## InGa2AlSb4 (R3m)
HISS+SOC results
calculated bandgap: 0.52 eV

## imiterite (HgAg2S2) (P2_1/c, no. 14)
HSE06 results
calculated bandgap: 1.48 eV

## NbTiSc2Ge2 (P-4m2, no. 115)
PBEsol+DMFT results
highest long-lived on-site d-electron moment in the paramagnetic (PM) phase: 0.149 μB
maximum equal-time d-shell moment: 1.743 μB
quasiparticle mass enhancement factor m*/mb: 1.062

## AlPt (R-3m, no. 166)
r2SCAN results
elastic-constant Debye temperature TD: 305.5 K